First-principles data

r²SCAN predicts that Ge2TaO6 in #7 has a net magnetic moment μ of 0.00 μ_B/atom.
r2SCAN+rVV10 gives a disordered solid solution of Ru0.067Ge0.933Te in #160 a mixing enthalpy of 5.9 meV/atom, a regular solution parameter Ω of 0.188 eV per shared site, a crystallographic density Dx of 6.38 g/cm³ and an excess volume over the linear Vegard interpolation between end members of -1.3 %.
r2SCAN+rVV10 predicts that Sc4O5 in #87 has a bulk modulus B of 175 GPa.
PBEsol predicts that Ga7P3As4 in #160 has an elastic stiffness constant C13 of 35.54 GPa, an elastic stiffness constant C33 of 156.2 GPa, an elastic stiffness constant C44 of 41.70 GPa, a Poisson's ratio (Voigt–Reuss–Hill average) of 0.242, an empirically predicted hardness HV of 7.116 GPa and a polycrystalline P-wave velocity of 5.341 km/s.
r²SCAN predicts that a NaErSe2(10-14) slab in #166 (Se termination above NaEr) has a shift of the outer Se atoms toward the vacuum, relative to the slab midplane of 0.08 Å.
r²SCAN gives Ru2Co3Ni in #6 a volume per atom of 11.8 Å3/atom.
r²SCAN gives Y2PtAg3 in #25 an yttrium 4d density of states at the Fermi energy per eV per yttrium atom of 1.04, a platinum 5d density of states at the Fermi energy per eV per platinum atom of 0.17 and a silver 4d density of states at the Fermi energy per eV per silver atom of 0.044.
r2SCAN+rVV10 gives AgSCl in #8 an electron band mass of 0.64 mₑ.
r2SCAN with HSE06 band edges predicts that the N_Si defect in Ca5Si2N6 in #12 (Wyckoff position 4i (0.35, 0, 0.93)) (remark: further charges may be stable) has an E(1+/1−) - E_VBM of 1.61 eV, an E_CBM - E(1+/1−) of 2.11 eV, an E(1−/3−) - E_VBM of 2.48 eV and an E_CBM - E(1−/3−) of 1.24 eV.
r²SCAN gives Sc2Sn2O7 in #12 an average of the 4 shortest interatomic distances from the Sn site of 1.965 Å.
r²SCAN predicts that FeB-type HfSi (T = 600 K) (remark: metallic, and in good metals electrons carry most of the heat; by r2SCAN, their part is 41 W/(m K) at 300 K; the lattice part leaves out scattering by electrons, so may be too high) has a κph ∥ a of 16 W/m-K, a lattice thermal conductivity along the b axis of 20 W/m-K and a c-axis lattice thermal conductivity of 16 W/m-K.
r²SCAN predicts that LaAuInGa2 in #44 has an Au–Ga nearest-neighbor distance of 2.49 Å, an Au–In nearest-neighbor distance of 2.70 Å and a La–Ga nearest-neighbor distance of 3.30 Å.